DFT results

LaPdSb (P6₃mc, #186)
functional: DFT (PBEsol)
density: 8.33 g/cm^3
DOS at the Fermi level: 0.14 per eV per atom